Task: estimate the r²SCAN+rVV10 result for indium sulphide (space group P6$_{1}$, No. 169).
Answer: spontaneous polarisation 22.4 μC/cm², switching barrier upper bound 14.4 meV/atom, polar well depth upper bound 14.4 meV/atom, ideal switching field upper bound 6.4 MV/cm and non-polar reference's energy above the crystal 14.4 meV/atom

Q: What does r2SCAN give for Bi$_{2}$Pd$_{5}$ (space group Cccm, No. 66)?
A: The absorption of a small sphere in water (400 to 700 nm) is 16 μm²/μm³ and the absorption of a small sphere in water (700 to 1350 nm) is 4.2 μm²/μm³.

Task: estimate the HSE06 result for NaSrCaSiO4F (space group P21/c).
Answer: theoretical least direct gap 5.98 eV

Q: What does r2SCAN give for NbCr2P (space group Cmcm) (remark: With all its spins parallel, the crystal lies 92 meV per spin above this order in r2SCAN, which is far less than in the model. So its spins don't follow the model, and none of these values can be relied on)?
A: The mean spins with what they induce (Cr) is 2.18 μB.

Task: estimate the r2SCAN result for PdScY (space group Pnma, No. 62).
Answer: reflectance (450 nm) 42 %, reflectance (550 nm) 48 %, reflectance (633 nm) 53 % and reflectance (650 nm) 54 %

Q: What does r²SCAN+rVV10 with HSE06 band edges give for α-MoGe$_{2}$(001)/tetragonal HgCdTe$_{2}$(100) [zincblende (110)] (remark: this method failed a lab check: a barrier's change between two metals on one substrate)?
A: The electron barrier is -0.35 eV and the hole barrier is 0.78 eV.

Task: estimate the PBEsol result for a (100) film of In8Se (about 11 Å thick).
Answer: work function 3.9 eV

Task: estimate the r²SCAN+rVV10 result for LaRb$_{3}$S$_{6}$Y$_{2}$ (space group C2/m, No. 12).
Answer: energy above hull 7 meV/atom, cohesive energy 5.00 eV/atom and density 3.77 g/cm³

Task: estimate the r²SCAN+rVV10 with HSE06 band edges result for a F substitutional on Te in ordered Mg$_{0.2}$Cd$_{0.8}$Te (space group I$\bar{4}$m2, No. 119) (site 4f at 0 0.5 0.05).
Answer: transition level above valence band (+1/-1) 1.34 eV and transition level below conduction band (+1/-1) 0.52 eV

Q: What does r²SCAN+rVV10 give for a film of bcc Mo(111) on tetragonal WO$_{3}$(001)?
A: The shortest distance across is 1.95 Å and the interface dipole is -2.10 eV.

Q: What does HSE06 give for antisite Ge on the Te sublattice in GeO$_{6}$Te$_{2}$ (space group P2$_{1}$/c, No. 14) (remark: further charges may be stable)?
A: The transition level above valence band (0/-1) is 3.19 eV, the transition level below conduction band (0/-1) is 2.19 eV, the transition level above valence band (-1/-2) is 4.06 eV and the transition level below conduction band (-1/-2) is 1.32 eV.

Q: What does r²SCAN+rVV10 with dielectric-dependent hybrid r²SCAN band edges give for a zinc-blende AlSb(110)/tetragonal AgInSe$_{2}$(110) junction, coincidence cell 4 (remark: this method missed its lab check)?
A: The valence offset (film less substrate) is 0.87 eV and the conduction offset (film less substrate) is 1.50 eV.

Q: What does r2SCAN give for CaNi$_{2}$Sb$_{2}$ (space group I4/mmm, No. 139)?
A: The interband ε2 (3 eV) is 10 and the interband ε2 (5 eV) is 6.8.

Q: What does r²SCAN+rVV10 give for AsClSrZn (space group R$\bar{3}$m, No. 166)?
A: The electrons per atom (filled shells, Cl 3p) is 5.7 and the band centre from the valence band top (filled shells, Cl 3p) is -4.16 eV.

Q: What does r²SCAN+U give for CuO$_{3}$Ru (space group Im$\bar{3}$, No. 204)?
A: The interband ε2 (3 eV) is 5.6 and the interband ε2 (5 eV) is 6.5.

Q: What does r2SCAN give for Rb2Pd3HfS6 (space group Fmmm)?
A: The electron mass (along a) is 0.70 m_e, the electron mass (along c) is 0.77 m_e and the electron mass (along b) is 1.6 m_e.

Q: What does r²SCAN+rVV10 give for EuK$_{2}$MgSb$_{2}$ (space group Pmc2$_{1}$, No. 26)?
A: The nearest neighbours (Mg–Sb) is 2.90 Å, the nearest neighbours (Eu–Sb) is 3.27 Å and the nearest neighbours (K–Sb) is 3.38 Å.

Q: What does r2SCAN give for ZrCuSiAs-type AsLaMnO (at 300 K)?
A: The median speed (heat carriers along the worst direction) is 1.9 km/s and the median lifetime (heat carriers along the worst direction) is 62 ps.

Task: estimate the r²SCAN + spin-orbit coupling result for holes in CaRh2O4 (space group Fd-3m) (remark: The undoped crystal's own electrons and holes change the coefficient by 10 μV/K or more up to 10¹⁸ per cm³ at 900 K, and the second set's often at heavier doping and lower temperature too. Those values hang on the gap, and on giving electrons and holes the same relaxation time. r2SCAN usually makes a gap too narrow. HSE06 gives these bands a gap of 3.12 eV).
Answer: highest power factor over relaxation time (300 K) 16 ×10¹⁰ W/(m K² s), highest power factor over relaxation time (600 K) 19 ×10¹⁰ W/(m K² s) and highest power factor over relaxation time (900 K) 21 ×10¹⁰ W/(m K² s)

Q: What does r²SCAN with HSE06 band edges give for a Mg substitutional on Ga in Al$_{2}$GaN$_{3}$ (space group Cc, No. 9) (remark: further charges may be stable)?
A: The transition level above valence band (0/-1) is 0.99 eV and the transition level below conduction band (0/-1) is 3.58 eV.

Task: estimate the HSE06 result for Cd$_{6}$MgS$_{8}$Zn (space group P$\bar{4}$2m, No. 111).
Answer: volume 24 Å³ per atom

Task: estimate the r2SCAN result for Ir$_{2}$NiV (space group R$\bar{3}$m, No. 166).
Answer: states at the Fermi level per eV per atom of its element (V 3d) 0.58, states at the Fermi level per eV per atom of its element (Ni 3d) 0.81 and states at the Fermi level per eV per atom of its element (Ir 5d) 0.39

Q: What does r2SCAN give for RuV$_{6}$W$_{3}$ (space group P2$_{1}$/m, No. 11)?
A: The volume is 14 Å³ per atom.

Q: What does r2SCAN give for AgMg$_{4}$Sr (space group Pmma, No. 51)?
A: The states at the Fermi level is 0.48 per eV per atom.

Q: What does r2SCAN give for monoclinic zirconium molybdate (space group C2/c, No. 15) (at 600 K)?
A: The lattice thermal conductivity within one 100 nm grain (a) is 1.5 W/(m K), the lattice thermal conductivity within one 100 nm grain (b) is 1.3 W/(m K) and the lattice thermal conductivity within one 100 nm grain (c) is 1.5 W/(m K).

Q: What does r2SCAN give for Mg$_{2}$NbPt$_{3}$Sb$_{3}$ (space group Cc, No. 9)?
A: The mean electron effective mass is 0.65 electron masses.

Task: estimate the r²SCAN+rVV10 result for GeLaS$_{4}$Tl (space group P2$_{1}$/m, No. 11).
Answer: formation energy -1.2 eV per atom

Q: What does r2SCAN give for Ga$_{3}$Mg$_{5}$Sr$_{2}$ (space group Cmc2$_{1}$, No. 36)?
A: The mean Bader basin volume (Sr) is 20.9 Å³, the mean Bader basin volume (Mg) is 11.8 Å³ and the mean Bader basin volume (Ga) is 48.1 Å³.

Task: estimate the PBEsol result for Zr3InN (space group Pmmm).
Answer: formation energy -1.0 eV per atom

Q: What does rVV10 give for Al2SnI6 (space group R3)?
A: The hole mass (harmonic mean over directions) is 1.199 m_e, the shear modulus (Hill average) is 6.42 GPa, the Young's modulus (Hill average) is 16.63 GPa, the elastic constant C11 is 26.77 GPa, the elastic constant C12 is 9.15 GPa and the elastic constant C13 is 7.23 GPa.

Task: estimate the HSE06 result for Be$_{2}$CdS$_{5}$Zn$_{2}$ (space group R3m, No. 160) (+2% biaxial strain in the (11-20) plane).
Answer: lowest optical phonon at the zone centre (negative if imaginary) 45.53 cm⁻¹

Q: What does r2SCAN give for Zr5Ru4Pt (space group P4/mmm) (remark: metallic, and in good metals electrons carry most of the heat)?
A: The bulk over shear modulus is 3.32, the longitudinal sound speed is 5.14 km/s, the transverse sound speed is 2.38 km/s, the mean sound speed is 2.68 km/s, the Debye temperature is 307 K and the minimum lattice thermal conductivity is 0.81 W/(m K).